Calculations on NiRuGaAl [Pmmm] with r2SCAN yield a quadrupole coupling size (Ru) of 16.0 MHz, a highest NQR line (Ru) of 4.68 MHz, a field gradient Vzz (Ga) of -4.00 ×10²¹ V/m², a field gradient's asymmetry (Ga) of 0.92, a quadrupole coupling size (Ga) of 16.5 MHz and a highest NQR line (Ga) of 9.35 MHz.

With AM05, we obtain for monoclinic Ca3TaO6 [C2/m] (+4.5% biaxial (100) strain at constant perpendicular cell length) a density of states within about 0.2 eV of the Fermi level of 0.902 states/eV per atom, an energy relative to the unstrained cell of 43.31 meV/atom and a mean in-plane stress, positive in tension of 10.20 GPa.

With r2SCAN, we obtain for cubic YPdAgAu [F-43m] a mean Bader basin volume (Y) of 14.1 Å³, a mean Bader basin volume (Pd) of 21.1 Å³, a mean Bader basin volume (Ag) of 18.6 Å³ and a mean Bader basin volume (Au) of 23.7 Å³.

Calculations on cubic Hf6SnBi [Pm-3] with r2SCAN yield a mean Bader charge (Hf) of 0.50 e, a mean Bader charge (Sn) of -1.56 e and a mean Bader charge (Bi) of -1.47 e.

With rigid-ion Morse (force field), we obtain for a trigonal MgZn2O3(10-10) slab [P-3m1] (slab thickness = 10.4 Å) a surface energy of 2.81 J/m².

Calculations on orthorhombic Ba2CuAu [Pmc21] with r2SCAN yield an elastic constant (C44) of 13.8 GPa, an elastic constant (C55) of 12.2 GPa and an elastic constant (C66) of 15.4 GPa.

Calculations on monoclinic Tl2InPuCl8 [P2/m] with r2SCAN+rVV10 yield a sizes of spin moments (with spin-orbit coupling, Pu) of 4.53 μB and a net spin moment (with spin-orbit coupling) of 4.85 μB per formula unit.

With r2SCAN, we obtain for orthorhombic Nb6SnSb [Amm2] a states at the Fermi level of 0.54 per eV per atom.

With r2SCAN, we obtain for tetragonal Pd2ZnIn [P4/mmm] a shear modulus of 30.2 GPa, a Young's modulus of 84.7 GPa, a Poisson ratio of 0.40, a density of 10.4 g/cm³, a hydrostatic bulk modulus of 145 GPa and a universal anisotropy index of 6.7.

Calculations on tetragonal ordered Sn0.8Ge0.1Si0.1 [I-4] with PBEsol yield a volume of 31.9 Å³ per atom.

Calculations on hexagonal Ti2CoGa3 [P63/mmc] with r2SCAN+SOC yield a spin magnetisation of 0.37 T.

Calculations on Zr2N2Se [P63/mmc] (at 300 K) with r2SCAN yield a lattice thermal conductivity within one 100 nm grain (a) of 14 W/(m K), a lattice thermal conductivity within one 100 nm grain (b) of 14 W/(m K) and a lattice thermal conductivity within one 100 nm grain (c) of 7.7 W/(m K).

With r2SCAN, we obtain for rhombohedral Ca3Lu4O9 [R32] a shear modulus of 58 GPa and a Young's modulus of 153 GPa.

With r2SCAN, we obtain for tetragonal HfZr2Ru5B2 [P4/mbm] a colour CIELAB (L*) of 77, a colour CIELAB (a*) of -1, a colour CIELAB (b*) of -4 and a colour CIELAB (C*) of 4.

With PBEsol+SOC, we obtain for MgPdBi [F-43m] a resistivity rise at 300 K of 0.35 % per K, a resistivity at 77 K of 2.6 μΩ cm, a resistivity of 8nm wire along best of three axes at 300 K of 25 μΩ cm, a current weighted mean free path at 300 K of 12 nm, a Drude lifetime at 300 K of 14 fs and an electronic thermal conductivity by Wiedemann Franz at 300 K of 55 W/(m K).

With r2SCAN+rVV10, we obtain for a neutral S monovacancy (VS) in rhombohedral RbBiS2 [R-3m] (S-rich limit) a defect formation energy of 2.51 eV.